Formula  Space group  Theory  Remark  Result
Ru3NbGe2  P4/mmm  r²SCAN  -  bulk modulus 243 GPa
R-3m Bi4Se3(0001) on P-421m BaSe3(101)  -  r2SCAN+rVV10  this method failed a lab check: work of separation  work of separation 0.39 J/m²